tetragonal LiRu3Ta2 in No. 123 | r2SCAN | Im ε_inter at ħω = 0.5 eV 26 | Im ε_inter at ħω = 0.75 eV 17 | Im ε_inter at ħω = 1 eV 18 | Im ε_inter at ħω = 1.25 eV 25 | Im ε_inter at ħω = 1.5 eV 31 | Im ε_inter at ħω = 2 eV 31
tetragonal EuH2MnN in No. 123 | r2SCAN | Im ε_inter at ħω = 3 eV 8.5 | Im ε_inter at ħω = 5 eV 3.7
Mg2Au2In in P4/mbm | r2SCAN | Im ε_inter at ħω = 3 eV 5.3 | Im ε_inter at ħω = 5 eV 2.9
WMoCr2 in Fm-3m | r2SCAN | Im ε_inter at ħω = 3 eV 27 | Im ε_inter at ħω = 5 eV 18